DFT results

Formula & Space group & Theory & Result \\
\hline
CuV$_4$Se$_8$ & F$\bar{4}$3m, #216 & r2SCAN with spin–orbit coupling & orbital contribution to the Cu magnetic moment with spins oriented along the a axis 0.006 μB; orbital contribution to the V magnetic moment with spins oriented along the a axis -0.022 μB \\
La$_2$Pd$_3$Cu$_2$ & Cmcm, #63 & r2SCAN meta-GGA & magnetic moment per atom 0.0 μ_B/atom \\
KAgP$_2$O$_6$ & P2$_1$/c, #14 & r2SCAN shifted to the HSE06 gap & direct absorption onset at α = 1 μm⁻¹ 5.62 eV; calculated excess of the optical onset over the energy gap 0.84 eV; direct absorption onset at α = 10 μm⁻¹ 7.96 eV; α at 589 nm (direct transitions only) 0.00 per μm; ideal solar cell efficiency for a 0.5 μm thick absorber with direct absorption only 0.0 % \\
ZrTiMo & Imma, #74 & r2SCAN meta-GGA & imaginary dielectric function ε$_2$ (interband only) at 0.5 eV 110; imaginary dielectric function ε$_2$ (interband only) at 0.75 eV 64; imaginary dielectric function ε$_2$ (interband only) at 1 eV 39; imaginary dielectric function ε$_2$ (interband only) at 1.25 eV 41; imaginary dielectric function ε$_2$ (interband only) at 1.5 eV 31; imaginary dielectric function ε$_2$ (interband only) at 2 eV 33 \\